Computed values

We ran HSE06 on CsUAuTe$_{3}$ [Cmcm, No. 63] ((010) biaxial strain, ε = +1.2%) and found that its net magnetic moment μ is 0.33 μB/atom.